When cubic RhRuAl2 (Fm-3m) is calculated with r²SCAN, the lowest optical phonon at the zone centre (negative if imaginary) is 223.9 cm⁻¹, the mean linear thermal expansion coefficient at 300 K is 7.381 10⁻⁶/K, the mean Grüneisen parameter at 300 K is 1.759, the heat capacity at constant pressure at 300 K is 89.60 J/(mol K) and the entropy at 298.15 K is 94.76 J/(mol K).